Computed values

Within PBEsol, Na2TlPSe4 (I-42m) is found to have a lowest Γ-point phonon frequency excluding acoustic modes (imaginary reported as negative) of 12.83 cm^-1, an average high-frequency dielectric constant of 6.269, a n_avg (long-wavelength limit, mean over directions) of 2.504 and an optical anisotropy Δn (ne − no) of 0.241. Sr₂CuO₃ (distrontium cuprate) (No. 71) (under uniaxial strain of -2% in the [001] direction) was studied in HSE06, where its lowest Γ-point phonon frequency excluding acoustic modes (imaginary reported as negative) equals 120.5 cm^-1.